{"compound": "ScSiO", "space_group": "R-3m", "system": "on the lattice of YSiO", "method": "MS1", "electron effective mass [electron masses]": 0.79}
{"compound": "Hf₂ZrS₂Se₄", "space_group": "C2/m", "method": "TASK", "remark": "doubtful", "electron effective mass [electron masses]": 0.57}
{"compound": "paraelectric BaAl₂O₄", "system": "-2.4% biaxial strain in the (0001) plane", "method": "GGA-PBEsol", "electron effective mass [electron masses]": 0.43}
{"compound": "GdCu3Fe4O12", "space_group": "Im-3", "method": "r2SCAN+U", "electron effective mass [electron masses]": 15.00}
{"compound": "BaTaAsO6", "space_group": "P312", "method": "r2SCAN meta-GGA", "electron effective mass [electron masses]": 0.70}
{"compound": "Tl2ScInO6", "space_group": "R3", "method": "r2SCAN meta-GGA", "electron effective mass [electron masses]": 0.27}
{"compound": "olivine Tm₂ZnS₄", "method": "r2SCAN meta-GGA", "electron effective mass [electron masses]": 0.65}
{"compound": "orthorhombic TmMnO₃", "method": "r2SCAN+U", "electron effective mass [electron masses]": 1.60}
{"compound": "BeCdSnGeP₄", "space_group": "I4̄", "method": "r2SCAN meta-GGA", "electron effective mass [electron masses]": 0.26}
{"compound": "KSbF₆", "space_group": "R3̄", "method": "GGA-PBEsol", "electron effective mass [electron masses]": 0.85}
{"compound": "Li₂YAcTe₄", "space_group": "P2/m", "method": "r2SCAN+rVV10", "electron effective mass [electron masses]": 0.45}
{"compound": "AsScSeTe2", "space_group": "R-3m", "method": "optB88-vdW", "electron effective mass [electron masses]": 0.09}
{"compound": "Na₂YInO₄", "space_group": "P2/m", "method": "r2SCAN+D3(BJ)", "electron effective mass [electron masses]": 0.35}
{"compound": "Na2AgAuF8", "space_group": "Fmmm", "method": "r2SCAN meta-GGA", "remark": "doubtful", "electron effective mass [electron masses]": 2.30}
{"compound": "BaHfSb₂O₈", "space_group": "C2/m", "method": "r2SCAN meta-GGA", "electron effective mass [electron masses]": 0.48}
{"compound": "Cu₂InBSe₄", "space_group": "I4̄", "method": "r2SCAN meta-GGA", "electron effective mass [electron masses]": 0.13}
{"compound": "HfH2SeS", "space_group": "C2/m", "method": "vdW-DF-cx", "electron effective mass [electron masses]": 0.47}
{"compound": "AsSAt", "space_group": "P2₁/m", "method": "HSE03", "electron effective mass [electron masses]": 0.20}
{"compound": "ordered Zn₀.₇₅Cd₀.₂₅O", "space_group": "P4̄3m", "method": "r2SCAN meta-GGA", "electron effective mass [electron masses]": 0.13}
{"compound": "Cu₂Mn₃Cr(PO₄)₆", "space_group": "P1", "method": "r2SCAN+U", "electron effective mass [electron masses]": 5.80}
{"compound": "K₂MgH₂F₂", "space_group": "I4/mmm", "method": "r2SCAN meta-GGA", "electron effective mass [electron masses]": 0.55}
{"compound": "Rb₂RuTe₃O₁₂", "space_group": "R3̄m", "method": "r2SCAN meta-GGA", "electron effective mass [electron masses]": 4.90}
{"compound": "Li₂S₂", "space_group": "P4₂/mnm", "method": "r2SCAN meta-GGA", "electron effective mass [electron masses]": 0.60}
{"compound": "half-Heusler TiNiGe", "method": "r2SCAN meta-GGA", "electron effective mass [electron masses]": 0.96}
{"compound": "Gd₂Zr₂O₇", "space_group": "P2₁/c", "method": "r2SCAN meta-GGA", "electron effective mass [electron masses]": 5.10}
{"compound": "SrCaZn₂As₃", "space_group": "C2/m", "method": "r2SCAN meta-GGA", "electron effective mass [electron masses]": 0.33}
{"compound": "NpP₂O₆F₂", "space_group": "C2/m", "method": "r2SCAN+rVV10", "electron effective mass [electron masses]": 6.50}
{"compound": "Rb₆BiSb", "space_group": "P6̄m2", "method": "r2SCAN+rVV10", "electron effective mass [electron masses]": 0.14}
{"compound": "thortveitite-type Ni₂As₂O₇", "method": "r2SCAN+U", "electron effective mass [electron masses]": 0.37}
{"compound": "Y₆WS₁₂", "space_group": "R3̄", "method": "DFT-LDA", "electron effective mass [electron masses]": 0.71}
{"compound": "C₁₆H₁₂F₂N₂O", "space_group": "P1̄", "method": "r2SCAN+rVV10", "electron effective mass [electron masses]": 9.00}
{"compound": "C₆H₆S₆", "space_group": "P2₁/c", "system": "at 3 GPa", "method": "TASK", "electron effective mass [electron masses]": 1.43}